Crystal  Symmetry  System  Method  Remark  Result
intermetallic Y2Zr  C2/m  -  DFT (r2SCAN)  -  avg. Bader vol. (Y) 24.1 Å3; avg. Bader vol. (Zr) 40.5 Å3
intermetallic LaMg4Rh2  P4_2/mnm  -  DFT (r2SCAN)  -  shear modulus μ 24.0 GPa; E 64.4 GPa; Poisson ratio (ν) 0.34; theoretical density 5.11 g cm⁻³; bulk modulus 68.1 GPa; universal anisotropy 2.5
amorphous Al77Ti14Hf9 oxide  -  -  r2SCAN+rVV10  a learned potential made the glass; this method failed its lab check; its conductivities tend to be low  thermal conductivity (Allen-Feldman, 300 K) 1.30 W m⁻¹ K⁻¹; thermal diffusivity at 300 K 0.508 mm²/s
NiPd4Zn3  P4/mmm  -  DFT (r2SCAN)  -  avg. Bader vol. (Ni) 11.2 Å3; avg. Bader vol. (Pd) 16.2 Å3; avg. Bader vol. (Zn) 10.9 Å3
intermetallic Ag5Al3  Fmm2  -  DFT (r2SCAN)  -  E_f -0.02 eV atom⁻¹
ordered Ga0.125Al0.875N  Cm  -  DFT (r2SCAN)  -  static dielectric constant 8.4
ZnTe(111)B [F-43m] with a Ti2O3(0001) [R-3c] overlayer  -  -  r2SCAN+rVV10  -  shortest interfacial contact distance 2.59 Å; interfacial dipole energy -0.748 eV
cesium silver lead fluoride Cs2AgPbF6  Fm-3m  -  DFT (r2SCAN)  -  plasma energy 2.26 eV; Fermi-surface rms average of vF 4.94 ×10⁵ m/s; ρ·λ 47.4 ×10⁻¹⁶ Ω m²
Ni6Ge2B  P-62m  -  DFT (r2SCAN)  -  DOS(EF) 0.48 per eV per atom
intermetallic Hf6PdGa2  P-62m  -  DFT (r2SCAN)  -  dNN(Hf–Pd) 2.68 Å; dNN(Hf–Ga) 2.91 Å
MnGeF4  Pmn2_1  -  r2SCAN+U  -  occupation n_2p per F atom 5.7; fluorine 2p band centre (filled states only, valence band top at zero) -4.27 eV
C6H9NO5S  P2_1  -  r2SCAN+rVV10  -  E_f -0.57 eV atom⁻¹
CeSbS  P4/nmm  -  r2SCAN+rVV10  -  D(EF) with spin-orbit interaction 0.15 per eV per atom
intermetallic Co5Ni3  I-4m2  -  DFT (r2SCAN)  -  plasma energy 6.48 eV; Fermi-surface rms average of vF 4.83 ×10⁵ m/s; ρ·λ 8.09 ×10⁻¹⁶ Ω m²; minimum plasma frequency 6.32 eV; highest plasma frequency ωp in any direction 6.56 eV; product of resistivity and electron mean free path along the most favourable axis 7.42 ×10⁻¹⁶ Ω m²
intermetallic Hf2Zr3Co2  C2/m  -  DFT (r2SCAN)  -  relative change in magnetic moment per unit volumetric strain, (dM/M)/(dV/V) 3.64; bulk modulus 110 GPa
intermetallic LaPdPt2Ga2  P-3m1  -  DFT (r2SCAN)  -  elastic stiffness constant C11 215 GPa; elastic stiffness constant C12 115 GPa; elastic stiffness constant C13 93.0 GPa; elastic stiffness constant C33 145 GPa; elastic stiffness constant C44 35.2 GPa; elastic stiffness constant C14 13.9 GPa
indium(III) telluride(0001) surface  R-3c  10.0 Å thick film  BLYP  -  VBM depth below vacuum 5.19 eV
ZrSeTe  P2_1/m  -  rVV10  -  E_f -1.07 eV atom⁻¹
PdSe6I2  P-1  -  PET-OMat-S+D3(BJ) (machine-learned potential)  doubtful: it relaxed to a cell whose proportions differ from the given one's by over 8%; without LO-TO splitting  highest optical phonon frequency at Γ 261 1/cm
intermetallic Ti3V3Pd2  Pmm2  -  DFT (r2SCAN)  -  elastic stiffness constant C11 253 GPa; elastic stiffness constant C12 86.9 GPa; elastic stiffness constant C13 111 GPa; elastic stiffness constant C22 286 GPa; elastic stiffness constant C23 91.4 GPa; elastic stiffness constant C33 267 GPa
potassium protactinium sulfide KPa2S3  P6_3/mmc  -  DFT (r2SCAN)  -  μ0M 0.076 T; degree of spin polarisation at the Fermi energy -1 %
intermetallic Ca3MgCu2  P4/mmm  +1% isotropic strain within the (100) plane  hybrid DFT (HSE06)  -  lowest optical-branch frequency at the BZ center (negative for an imaginary mode) 64.87 1/cm
intermetallic MnRhPtGa  I-4m2  -  DFT (r2SCAN)  -  small-sphere absorption in water over the 400–700 nm range 11 μm²/μm³; small-sphere absorption in water over the 700–1350 nm range 3.4 μm²/μm³
BaCdPH  R-3m  -  DFT (r2SCAN)  -  me* in the ab plane 0.39 mₑ; electron effective mass along the c axis 0.41 mₑ